{"compound": "ordered Sn₀.₄Ge₀.₆Se₀.₄Te₀.₄S₀.₂", "space_group": "No. 8", "method": "PBEsol", "remark": "doubtful: the cell and its end members may not have kept one structure", "mixing energy relative to Sn₂Ge₃Se₂Te₃ and Sn₂Ge₃Se₂S₃ in the Cm structure [meV/atom]": 21.79}